Compound  Space group  System  Theory  Average DOS within approximately ±0.4 eV of the Fermi level [states/eV per atom]  E_strained − E_unstrained [meV/atom]  Direction-averaged in-plane stress σ_ip (positive for tension) [GPa]
CdHf3C2  P6_3/mmc  under biaxial strain of +2.4% in the (11-20) plane  PBEsol  0.395  16.34  6.897